Mn1 N1 S1 (No. 12) | r²SCAN+rVV10 | conventional cell volume (Z = 4) 263.3 Å³
Co1 Dy8 Ga3 (No. 186) | DFT (PBE) | cell volume (Z = 2) 602.2 Å³
Al3 As1 In4 P6 (No. 160) | PET-OMAD-S (machine-learned potential) | unit-cell volume (hexagonal axes, 42 atoms) 989.9 Å³
Mo1 Se6 Sn2 (No. 148) | rev-vdW-DF2 | cell volume (hexagonal axes, 27 atoms) 659.3 Å³
CdHg2SeTe2 (Imm2) | MACE-MPA-0 (machine-learned potential) | volume of the conventional unit cell 418.1 Å³ | number of atoms in the cell 12 | volume per atom 34.84 Å³
Na2InGaS4 (I-4) | DFT (PBEsol) | volume of the unit cell 389.0 Å³ | number of atoms in the cell 16
ordered Sc₀.₇₅In₀.₂₅N (No. 139) | PET-MAD-S 1.6 (machine-learned potential) | conventional cell volume (16 atoms) 186.6 Å³
C2 Se1 Sn1 Ti4 (No. 187) | r2SCAN meta-GGA | unit cell volume (8 atoms) 113.5 Å³
B31 Be1 N31 O1 (No. 160) | r2SCAN meta-GGA | volume of the unit cell (hexagonal axes) 1137 Å³ | number of atoms in the cell 192
Bi2 Hg1 Pb2 (No. 139) | r²SCAN+rVV10 | cell volume V (Z = 2) 364.7 Å³
sulvanite copper niobium selenide (No. 215) | r²SCAN+rVV10 | conventional cell volume 176.7 Å³ | number of formula units Z 1
As3 B2 Ga3 N3 Sb1 (No. 157) | LAK | unit cell volume (Z = 1) 186.4 Å³
Se8 Sn1 Ti4 (No. 166) | r²SCAN+rVV10 | cell volume (hexagonal axes) 931.3 Å³ | number of formula units Z 3 | volume per atom 23.88 Å³
Al5 Fe1 Mn4 (No. 123) | DFT (PBEsol) | unit-cell volume 124.1 Å³ | number of formula units Z 1 | volume per atom 12.41 Å³
InGaS2 (Pmn21) | r2SCAN meta-GGA | cell volume 185.6 Å³ | number of atoms in the cell 8
Cu2 Ga12 La1 Sr1 (No. 139) | r2SCAN meta-GGA | unit cell volume 599.5 Å³ | number of atoms in the cell 32
Al8 Ca1 Cu4 (No. 139) | r²SCAN+rVV10 | volume of the conventional unit cell 390.0 Å³ | number of atoms in the cell 26
Mo1 Ru4 V5 (No. 123) | rev-vdW-DF2 | volume of the unit cell 135.2 Å³ | number of atoms in the cell 10
As1 B2 P1 (No. 115) | rMS-RPBEl | unit cell volume (4 atoms) 51.27 Å³
Al2 As1 Bi1 (No. 122) | HSE06 hybrid DFT | cell volume V (16 atoms) 432.6 Å³
Be3 Se1 Te3 Zn1 (No. 25) | SCAN+rVV10 | unit cell volume (8 atoms) 177.9 Å³ | volume per atom 22.23 Å³
indium metal (No. 139) | r2SCAN meta-GGA | volume of the unit cell (2 atoms) 52.33 Å³ | volume per atom 26.17 Å³
Sb4BNAs4 (I-4) | SG4 | conventional cell volume (20 atoms) 423.7 Å³ | volume per atom 21.18 Å³
In1 Sc2 Ti1 (No. 40) | r2SCAN meta-GGA | unit cell volume 345.4 Å³ | number of atoms in the cell 16
Cd5 S1 Se1 Te3 (No. 8) | PET-MAD-S 1.6 (machine-learned potential) | volume of the conventional unit cell 512.4 Å³ | number of formula units Z 2
Co6 Nb1 Ta1 (No. 225) | vdW-DF-cx | conventional cell volume 370.7 Å³ | number of formula units Z 4
Se1 Ti2 (No. 194) | revTPSS | cell volume V (Z = 2) 103.1 Å³
LiHSO4 (P21/c) | r²SCAN+rVV10 | unit-cell volume 303.5 Å³ | number of atoms in the cell 28
Co1 Ni3 (No. 194) | r2SCAN meta-GGA | volume of the unit cell 84.72 Å³ | number of atoms in the cell 8
Al1 Nb1 (No. 187) | PET-OMat-S (machine-learned potential) | volume of the conventional unit cell 34.95 Å³ | number of formula units Z 1
dilanthanum triselenide (No. 62) | HSE06 hybrid DFT | volume of the unit cell (Z = 4) 563.0 Å³
Cl6 I3 Sb1 (No. 5) | r²SCAN+D4 | unit-cell volume 712.6 Å³ | number of atoms in the cell 20